First-principles data

At the HSE06 hybrid DFT level, orthorhombic thallium gold sulfide TlAuS2 (Imma, #74) shows a theoretical Eg^dir of 0.64 eV, a bandgap calculated with spin–orbit coupling (SOC) of 0.66 eV, a crystal density of 8.25 g/cc and a decomposition energy (negative if stable) of 111 meV/atom.